Simulation summary

[r²SCAN] Cd5B3O9F (Cm): principal component of the electric field gradient at the fluorine site = 1.99 ×10²¹ V/m², electric field gradient asymmetry η at the fluorine nucleus = 0.80
[r²SCAN] Pd2Ca3 (R-3): shear modulus = 19.4 GPa, Young's modulus E = 50.3 GPa, Poisson's ratio σ = 0.30, crystal density = 4.27 g/cc, bulk modulus = 41.2 GPa, universal elastic anisotropy (AU) = 0.16